Calculated properties

6H-zinc sulphide [#186], F substitutional on S (F_S), 2b position, fractional coordinates 1/3, 2/3, 0.29
functional: r2SCAN with HSE06 band edges
E(-/+) - E_VBM: 2.53 eV
E_CBM - E(-/+): 0.86 eV

bilayer VCl3
functional: r2SCAN+rVV10
work of separation: 0.205 J/m2
shear-mode force constant per unit area: 11.3 GPa/nm
interlayer gap measured between outermost atom centers: 3.062 angstrom